Computed values

r2SCAN predicts that BaCu2O3 (Cmmm) (at 600 K) has a frequency below which phonons contribute 50% of κL of 59 1/cm and a frequency below which phonons contribute 90% of κL of 247 1/cm.

r²SCAN + spin-orbit coupling gives positive charge carriers (holes) in Hg2Cd2ZnSe5 (I-4m2) (remark: The undoped crystal's own electrons and holes change the coefficient by 10 μV/K or more up to 10¹⁹ per cm³ at 600 K and up to 10²⁰ at 900 K, and the second set's often at heavier doping and lower temperature too. Those values, of which some even have their sign reversed, hang on the gap, and on giving electrons and holes the same relaxation time. r2SCAN usually makes a gap too narrow. HSE06 gives these bands a gap of 0.68 eV) a Seebeck coefficient at 600 K and a carrier concentration of 1e+18 cm⁻³ of -107 μV/K, a Seebeck coefficient at 600 K and a carrier concentration of 1e+19 cm⁻³ of 342 μV/K, a Seebeck coefficient at 600 K and a carrier concentration of 1e+20 cm⁻³ of 218 μV/K and a Seebeck coefficient at 600 K and a carrier concentration of 1e+21 cm⁻³ of 82 μV/K.

r²SCAN+rVV10 gives PdAuF6 (P-1) (at 300 K) a median speed of heat-carrying phonons along the highest-κ direction of 1.7 km/s and a median τph (heat carriers, highest-κ direction) of 4.1 ps.

r²SCAN+rVV10 predicts that Cs3NaHg2Cl8 (P-3m1) has a hole effective mass in the ab plane of 2.4 m_0 and a mh* along c of 17 m_0.